Calculated properties

monoclinic ZrO2 (space group P21/c), F on O's site next to Y on Zr's site by r²SCAN → lowest energy found relative to the nearest pair (charge 0, 4.91 Å apart) 0.30 eV, lowest energy found relative to the nearest pair (charge 0, 5.02 Å apart) 0.30 eV
amorphous Al74Ti13Ta7Zr6 oxide by r²SCAN (remark: a learned potential made the glass) → static dielectric constant 12.3
orthorhombic CdMgO2 (100) (space group Pmmn, no. 59), thickness t = 9.4 Å by HISS → theoretical band gap 2.32 eV
tetragonal AsCaMg2N (space group P4/mmm, no. 123) by r²SCAN → distance to the next valence band 0.00 eV